First-principles data

| Formula | Symmetry | Functional | Result |
|---|---|---|---|
| BaAg₅ | P6/mmm | r2SCAN meta-GGA | conventional cell volume (6 atoms) 136.3 Å³ |
| ScZrCoNi₂ZnSb₃ | P3m1 | r²SCAN+rVV10 | conventional cell volume 162.5 Å³; number of atoms in the cell 9 |
| L10 CuNi | P4/mmm | GGA-PBE | conventional cell volume 22.68 Å³; number of formula units Z 1; volume per atom 11.34 Å³ |
| MgZn₂O₃ | Pmn2₁ | r2SCAN meta-GGA | conventional cell volume 141.7 Å³; number of formula units Z 2 |
| WS₂ | P6₃/mmc | MACE-MPA-0+D3(BJ) (machine-learned potential) | conventional cell volume 107.6 Å³; number of formula units Z 2 |
| Mg₃GeS₄ | I-42m | SevenNet-0 (machine-learned potential) | conventional cell volume 391.4 Å³; number of atoms in the cell 16; volume per atom 24.46 Å³ |
| Pt₃Cu₄Al | R3m | GGA-PBEsol | conventional cell volume (hexagonal axes) 320.0 Å³; number of atoms in the cell 24 |
| LiAu₂Sn | Fm-3m | PET-OMat-S (machine-learned potential) | conventional cell volume (Z = 4) 301.2 Å³ |
| tetragonal Ba₂YTaO₆ | - | r2SCAN meta-GGA | conventional cell volume (Z = 2) 302.1 Å³; volume per atom 15.11 Å³ |
| Cu₂HfAs₂ | P-3m1 | WC | conventional cell volume 84.32 Å³; number of atoms in the cell 5; volume per atom 16.86 Å³ |
| Hf₃Zr₃RuS | P1 | GGA-PBEsol | conventional cell volume 159.2 Å³; number of atoms in the cell 8; volume per atom 19.90 Å³ |
| Sr₂RhO₃ | Immm | r2SCAN meta-GGA | conventional cell volume (Z = 2) 179.9 Å³ |
| fcc Cu | - | revPBE | conventional cell volume (4 atoms) 49.57 Å³ |
| Li₂AuBi | Cmcm | PET-OMat-S (machine-learned potential) | conventional cell volume 345.0 Å³; number of formula units Z 4 |
| MgZr₃ | I4/mmm | PET-MAD-S 1.6 (machine-learned potential) | conventional cell volume 182.2 Å³; number of atoms in the cell 8 |
| Ca₈N₄Se | F-43m | HSE06 hybrid DFT | conventional cell volume 1199 Å³; number of formula units Z 4; volume per atom 23.06 Å³ |
| SrPbCl₄ | P4/mmm | PET-OMAD-S (machine-learned potential) | conventional cell volume (Z = 1) 165.4 Å³ |
| MoReS3Se | Pmm2 | rev-vdW-DF2 | conventional cell volume 218.5 Å³; number of atoms in the cell 12 |
| YNi₃Si₂ | P6/mmm | GGA-PBEsol | conventional cell volume 81.30 Å³; number of atoms in the cell 6 |
| sulvanite (Cu₃VS₄) | - | r²SCAN-L | conventional cell volume (8 atoms) 157.0 Å³; volume per atom 19.63 Å³ |
| NaPrMo₂O₈ | I-4 | r2SCAN meta-GGA | conventional cell volume (Z = 2) 325.7 Å³; volume per atom 13.57 Å³ |
| AgZnAsS₄ | I-4 | GGA-PBEsol | conventional cell volume 290.0 Å³; number of formula units Z 2 |
| BeCd₂Se₃ | Cc | DFT-LDA | conventional cell volume 552.9 Å³; number of atoms in the cell 24; volume per atom 23.04 Å³ |
| PbPtSe3 | Pnma | vdW-DF-cx | conventional cell volume (Z = 4) 458.2 Å³ |